Q: What does r²SCAN+rVV10 give for amorphous Hf78La14Si8 oxide (remark: a learned potential made the glass)?
A: The harmonic heat capacity (100 K) is 0.125 J/(g K), the harmonic heat capacity (150 K) is 0.183 J/(g K), the harmonic heat capacity (200 K) is 0.228 J/(g K), the harmonic heat capacity (250 K) is 0.262 J/(g K), the harmonic heat capacity (300 K) is 0.288 J/(g K) and the harmonic heat capacity (400 K) is 0.320 J/(g K).

Q: What does r2SCAN give for non-crystalline Co$_{74}$P$_{18}$Zr$_{8}$ (remark: a learned potential made the glass)?
A: The harmonic heat capacity (100 K) is 0.232 J/(g K), the harmonic heat capacity (150 K) is 0.315 J/(g K), the harmonic heat capacity (200 K) is 0.359 J/(g K), the harmonic heat capacity (250 K) is 0.385 J/(g K), the harmonic heat capacity (300 K) is 0.401 J/(g K) and the harmonic heat capacity (400 K) is 0.417 J/(g K).

Task: estimate the r2SCAN result for non-crystalline Fe$_{65}$Hf$_{19}$B$_{16}$ (remark: a learned potential made the glass).
Answer: harmonic heat capacity (500 K) 0.330 J/(g K) and harmonic heat capacity (600 K) 0.335 J/(g K)

Task: estimate the r2SCAN result for amorphous Fe56B26Cr18 (remark: a learned potential made the glass).
Answer: harmonic heat capacity (500 K) 0.535 J/(g K) and harmonic heat capacity (600 K) 0.546 J/(g K)

Task: estimate the r²SCAN+rVV10 result for 91.9HfO$_{2}$–8.1La$_{2}$O$_{3}$ glass (mol%) (remark: a learned potential made the glass).
Answer: harmonic heat capacity (500 K) 0.323 J/(g K) and harmonic heat capacity (600 K) 0.333 J/(g K)

Q: What does r²SCAN+rVV10 give for Si$_{0.63}$Al$_{0.37}$O$_{0.965}$N$_{0.567}$ glass (remark: a learned potential made the glass)?
A: The harmonic heat capacity (500 K) is 0.980 J/(g K) and the harmonic heat capacity (600 K) is 1.04 J/(g K).

Task: estimate the r²SCAN+rVV10 result for amorphous Ga42Ge30W20In8 oxide (remark: a learned potential made the glass).
Answer: harmonic heat capacity (100 K) 0.187 J/(g K), harmonic heat capacity (150 K) 0.268 J/(g K), harmonic heat capacity (200 K) 0.330 J/(g K), harmonic heat capacity (250 K) 0.379 J/(g K), harmonic heat capacity (300 K) 0.416 J/(g K) and harmonic heat capacity (400 K) 0.467 J/(g K)

Task: estimate the r²SCAN+rVV10 result for amorphous Si36N34H30 at 2.530 g/cm³ (remark: a learned potential made the glass).
Answer: harmonic heat capacity (100 K) 0.205 J/(g K), harmonic heat capacity (150 K) 0.368 J/(g K), harmonic heat capacity (200 K) 0.524 J/(g K), harmonic heat capacity (250 K) 0.668 J/(g K), harmonic heat capacity (300 K) 0.794 J/(g K) and harmonic heat capacity (400 K) 0.993 J/(g K)

Q: What does r²SCAN+rVV10 give for Si$_{0.75}$La$_{0.25}$O$_{0.463}$N$_{0.941}$ glass (remark: a learned potential made the glass)?
A: The harmonic heat capacity (100 K) is 0.169 J/(g K), the harmonic heat capacity (150 K) is 0.268 J/(g K), the harmonic heat capacity (200 K) is 0.354 J/(g K), the harmonic heat capacity (250 K) is 0.427 J/(g K), the harmonic heat capacity (300 K) is 0.487 J/(g K) and the harmonic heat capacity (400 K) is 0.576 J/(g K).

Q: What does r²SCAN+rVV10 give for Si$_{0.7}$Sr$_{0.3}$O$_{0.42}$N$_{0.853}$ glass (remark: a learned potential made the glass)?
A: The harmonic heat capacity (500 K) is 0.712 J/(g K) and the harmonic heat capacity (600 K) is 0.753 J/(g K).

Task: estimate the r2SCAN result for amorphous Co63Zr14Y12Fe11 (remark: a learned potential made the glass).
Answer: harmonic heat capacity (500 K) 0.365 J/(g K) and harmonic heat capacity (600 K) 0.368 J/(g K)

Q: What does r²SCAN+rVV10 give for 56.1Ta$_{2}$O$_{5}$–30.8Nb$_{2}$O$_{5}$–13.1ZrO$_{2}$ glass (mol%) (remark: a learned potential made the glass)?
A: The harmonic heat capacity (100 K) is 0.147 J/(g K), the harmonic heat capacity (150 K) is 0.218 J/(g K), the harmonic heat capacity (200 K) is 0.272 J/(g K), the harmonic heat capacity (250 K) is 0.314 J/(g K), the harmonic heat capacity (300 K) is 0.345 J/(g K) and the harmonic heat capacity (400 K) is 0.386 J/(g K).

Q: What does r²SCAN+rVV10 give for In$_{14}$Sn$_{8}$Se$_{78}$ glass (remark: a learned potential made the glass)?
A: The harmonic heat capacity (100 K) is 0.211 J/(g K), the harmonic heat capacity (150 K) is 0.246 J/(g K), the harmonic heat capacity (200 K) is 0.262 J/(g K), the harmonic heat capacity (250 K) is 0.270 J/(g K), the harmonic heat capacity (300 K) is 0.275 J/(g K) and the harmonic heat capacity (400 K) is 0.280 J/(g K).

Q: What does r²SCAN+rVV10 give for amorphous Hf62Sr38 oxynitride with 20% N (remark: a learned potential made the glass)?
A: The harmonic heat capacity (500 K) is 0.336 J/(g K) and the harmonic heat capacity (600 K) is 0.346 J/(g K).

Q: What does r²SCAN+rVV10 give for amorphous Al64Si25B11 oxynitride with 39% N (remark: a learned potential made the glass)?
A: The harmonic heat capacity (500 K) is 1.02 J/(g K) and the harmonic heat capacity (600 K) is 1.08 J/(g K).

Task: estimate the r²SCAN+rVV10 result for 22.7In$_{2}$O$_{3}$–33.1MgO–23.3SnO$_{2}$–20.9WO$_{3}$ glass (mol%) (remark: a learned potential made the glass).
Answer: harmonic heat capacity (100 K) 0.166 J/(g K), harmonic heat capacity (150 K) 0.248 J/(g K), harmonic heat capacity (200 K) 0.312 J/(g K), harmonic heat capacity (250 K) 0.359 J/(g K), harmonic heat capacity (300 K) 0.393 J/(g K) and harmonic heat capacity (400 K) 0.438 J/(g K)